Simulation summary

When InCuNO (Pmc21) is calculated with hybrid DFT (HSE06), the unit cell volume (Z = 2) is 109.1 Å³.

We ran MACE-MPA-0 (machine-learned potential) on SnTi2BaO6 (P4/mmm) and found that its unit cell volume (10 atoms) is 127.5 Å³.